SrHgPb (0001) in P63mc, hexagonal, outermost layer half a plane of Sr, subsurface Pb / r²SCAN / work function: 2.60 eV
SmIrGe2 in Immm, orthorhombic / r²SCAN / dNN(Ir–Ge): 2.46 angstrom / distance between nearest germanium atoms: 2.49 angstrom / dNN(Sm–Ge): 2.98 angstrom / dNN(Sm–Ir): 3.20 angstrom
HoAsO4 in I41/amd, Ho vacancy / r2SCAN with HSE06 band edges (remark: further charges may be stable) / photoluminescence linewidth at 300 K for recombination of a conduction-band electron with the defect in charge state -2: 0.76 eV
SrSnTeO6 in P312, trigonal, at a temperature of 300 K / r²SCAN / lattice component of thermal conductivity (κl): 8.1 W/m-K / kL (no isotope scattering): 8.2 W/m-K / κph with boundary scattering for 100 nm grains: 5.3 W/m-K / phononic thermal diffusivity: 3.8 mm²/s / volumetric heat capacity at constant volume: 2.12 MJ/(m³ K) / anharmonic phonon linewidth as a percentage of phonon frequency (weighted by heat capacity): 1.0
fcc copper, +1.5% (110) biaxial strain, out-of-plane dimension fixed / MN12-L / D(E) averaged from about 0.2 eV below to about 0.2 eV above EF: 0.289 states/eV per atom / ⟨vF⟩: 11.39 10⁵ m/s
CaMgZn2O4 in I-42m, tetragonal / r²SCAN / electron DOS mass mde: 0.31 mₑ / conduction band effective density of states Nc at 300 K: 4.4e+18 cm^-3 / gap to the next-higher conduction band: 3.24 eV / hole effective mass: 2.3 mₑ / hole density-of-states effective mass: 3.9 mₑ / effective density of states for holes at T = 300 K: 1.9e+20 cm^-3
SmMoO4Cl in C2/m, monoclinic, neutral missing Mo atom, Mo-rich / r²SCAN / change in total magnetization ΔM (4f moments not counted): 0.0 μB
silicon carbide (110) [F-43m] covered by molybdenum disulfide (0001) [R3m], fit 3 / r2SCAN+rVV10 / work of interfacial separation: 0.367 J/m2 / shortest film–substrate distance: 3.17 angstrom / dipole-induced potential shift at the interface: 0.0111 eV